Calculated properties

Q: What does r²SCAN give for Ba$_2$Pd$_3$Cu (R$\bar{3}$m, No. 166)?
A: The energy above the hull (EAH) is 52 meV atom⁻¹, the cohesive energy E$_c$ is 3.85 eV per atom, the DOS(E$_F$) is 0.50 per eV per atom, the γ$_{bare}$ is 7.08 mJ/(mol K²) and the ρ$_{calc}$ is 8.59 g/cc.

Task: estimate the r²SCAN result for Ag2Au (Cm).
Answer: energy above the hull (EAH) 20 meV atom⁻¹, cohesive energy E$_c$ 3.10 eV per atom, DOS(E$_F$) 0.26 per eV per atom, γ$_{bare}$ 1.83 mJ/(mol K²), ρ$_{calc}$ 13.13 g/cc and energy of formation including the spin-orbit interaction -0.044 eV per atom

Q: What does r²SCAN give for HfTiZn$_2$ (P4/mmm, No. 123)?
A: The energy above the hull (EAH) is 24 meV atom⁻¹, the cohesive energy E$_c$ is 3.73 eV per atom, the DOS(E$_F$) is 0.24 per eV per atom, the γ$_{bare}$ is 2.24 mJ/(mol K²), the ρ$_{calc}$ is 9.03 g/cc and the energy of formation including the spin-orbit interaction is -0.230 eV per atom.

Q: What does r²SCAN give for AuGeP$_2$ (I$\bar{4}$2d, No. 122)?
A: The energy above the hull (EAH) is 133 meV atom⁻¹, the cohesive energy E$_c$ is 3.52 eV per atom, the DOS(E$_F$) is 0.49 per eV per atom, the γ$_{bare}$ is 4.64 mJ/(mol K²), the ρ$_{calc}$ is 6.64 g/cc and the energy of formation including the spin-orbit interaction is -0.019 eV per atom.

Q: What does r²SCAN give for Mg3SnN (Pm-3m)?
A: The energy above the hull (EAH) is 91 meV atom⁻¹, the cohesive energy E$_c$ is 3.12 eV per atom, the DOS(E$_F$) is 0.58 per eV per atom, the γ$_{bare}$ is 6.85 mJ/(mol K²), the ρ$_{calc}$ is 4.12 g/cc and the energy of formation including the spin-orbit interaction is -0.490 eV per atom.

Q: What does r²SCAN give for TmNi3Ga2 (P6/mmm)?
A: The energy above the hull (EAH) is 10 meV atom⁻¹, the DOS(E$_F$) is 0.44 per eV per atom, the γ$_{bare}$ is 6.24 mJ/(mol K²) and the ρ$_{calc}$ is 9.33 g/cc.

Task: estimate the r²SCAN result for Ca$_2$Pd$_2$Zn (Immm, No. 71).
Answer: energy above the hull (EAH) 0.0 meV atom⁻¹, cohesive energy E$_c$ 3.47 eV per atom, DOS(E$_F$) 0.40 per eV per atom, γ$_{bare}$ 4.75 mJ/(mol K²) and ρ$_{calc}$ 5.61 g/cc

Task: estimate the r²SCAN result for La$_6$Ga$_5$Al (Immm, No. 71).
Answer: energy above the hull (EAH) 74 meV atom⁻¹, cohesive energy E$_c$ 4.03 eV per atom, DOS(E$_F$) 0.40 per eV per atom, γ$_{bare}$ 11.3 mJ/(mol K²) and ρ$_{calc}$ 6.19 g/cc

Q: What does r²SCAN give for SrCo$_6$As$_4$ (P$\bar{6}$m2, No. 187)?
A: The energy above the hull (EAH) is 131 meV atom⁻¹, the cohesive energy E$_c$ is 4.01 eV per atom, the DOS(E$_F$) is 0.57 per eV per atom, the γ$_{bare}$ is 14.7 mJ/(mol K²) and the ρ$_{calc}$ is 8.05 g/cc.

Q: What does r²SCAN+rVV10 give for Rb$_2$U$_2$ZrSe$_6$ (C2/m, No. 12)?
A: The energy above the hull (EAH) is 9 meV atom⁻¹, the cohesive energy E$_c$ is 4.87 eV per atom, the DOS(E$_F$) is 0.10 per eV per atom, the γ$_{bare}$ is 2.5 mJ/(mol K²), the ρ$_{calc}$ is 5.67 g/cc and the energy of formation including the spin-orbit interaction is -1.597 eV per atom.

Q: What does r²SCAN give for Ni$_6$Ga$_3$Al (P2$_1$/m, No. 11)?
A: The energy above the hull (EAH) is 49 meV atom⁻¹, the cohesive energy E$_c$ is 4.38 eV per atom, the DOS(E$_F$) is 0.58 per eV per atom, the γ$_{bare}$ is 13.7 mJ/(mol K²) and the ρ$_{calc}$ is 8.45 g/cc.

Task: estimate the r²SCAN result for BaIr$_2$GaSi (P4/nmm, No. 129).
Answer: energy above the hull (EAH) 115 meV atom⁻¹, cohesive energy E$_c$ 5.45 eV per atom, DOS(E$_F$) 0.33 per eV per atom, γ$_{bare}$ 3.90 mJ/(mol K²), ρ$_{calc}$ 10.74 g/cc and energy of formation including the spin-orbit interaction -0.665 eV per atom

Task: estimate the r²SCAN result for AgAuIn (P4/nmm, No. 129).
Answer: energy above the hull (EAH) 86 meV atom⁻¹, cohesive energy E$_c$ 3.00 eV per atom, DOS(E$_F$) 0.34 per eV per atom, γ$_{bare}$ 2.43 mJ/(mol K²), ρ$_{calc}$ 11.96 g/cc and energy of formation including the spin-orbit interaction -0.104 eV per atom

Task: estimate the r²SCAN result for PdAlO$_2$ (P6$_3$/mmc, No. 194).
Answer: energy above the hull (EAH) 0.0 meV atom⁻¹, cohesive energy E$_c$ 5.57 eV per atom, DOS(E$_F$) 0.11 per eV per atom, γ$_{bare}$ 1.04 mJ/(mol K²) and ρ$_{calc}$ 6.63 g/cc

Q: What does r²SCAN+rVV10 give for K2Ag2TeSe4 (C2/m)?
A: The energy above the hull (EAH) is 43 meV atom⁻¹, the cohesive energy E$_c$ is 2.95 eV per atom, the DOS(E$_F$) is 0.10 per eV per atom, the γ$_{bare}$ is 2.07 mJ/(mol K²), the ρ$_{calc}$ is 5.18 g/cc and the energy of formation including the spin-orbit interaction is -0.556 eV per atom.

Q: What does r²SCAN give for Y$_4$ScPd$_5$ (P4/mmm, No. 123)?
A: The energy above the hull (EAH) is 35 meV atom⁻¹, the cohesive energy E$_c$ is 4.98 eV per atom, the DOS(E$_F$) is 0.60 per eV per atom, the γ$_{bare}$ is 14.0 mJ/(mol K²) and the ρ$_{calc}$ is 7.48 g/cc.